r2SCAN with HSE06 band edges predicts that the V_{O} defect in cubic Ca3Zn3Te2O12 (space group Ia-3d) (at the defect's most favorable μ limit) (remark: further charges may be stable) has a defect formation energy of the +2 charge state for E_F at the valence band edge of -2.69 eV, a defect formation energy of the +1 charge state for E_F at the valence band edge of -0.66 eV and a defect formation energy of the 0 charge state for E_F at the valence band edge of 1.59 eV.